{"formula": "monoclinic Ti2ZrGeO8", "sg": "Cm", "xc": "rigid-ion Morse (force field)", "volume of the unit cell [Å³]": 284.8, "number of formula units Z": 2}
{"formula": "RbIn2ClBr2", "sg": "I4/mmm", "xc": "PBEsol", "unit cell volume [Å³]": 415.3, "number of formula units Z": 2}
{"formula": "gray antimony (Sb)", "xc": "PBEsol", "unit cell volume (hexagonal axes) [Å³]": 177.7, "number of atoms in the cell": 6}
{"formula": "orthorhombic Pd5Mg3", "sg": "Pbam", "xc": "r2SCAN", "volume of the unit cell [Å³]": 245.8, "number of atoms in the cell": 16}